DFT results

We ran PBEsol on ZnHg$_{2}$Mg$_{2}$S$_{5}$ (I-4m2) and found that its conventional cell volume is 457.6 Å³, its number of formula units Z is 2 and its volume per atom is 22.88 Å³.

When ordered Ni$_{2}$Ge$_{0.25}$Si$_{0.75}$ (Imm2) is calculated with r2SCAN+rVV10, the conventional cell volume is 259.2 Å³ and the number of atoms in the cell is 24.

When CaIrO3 (Cmcm) is calculated with AM05, the conventional cell volume (20 atoms) is 223.0 Å³.

When VPO$_{5}$ (P4/n) is calculated with PBEsol, the conventional cell volume is 160.3 Å³, the number of formula units Z is 2 and the volume per atom is 11.45 Å³.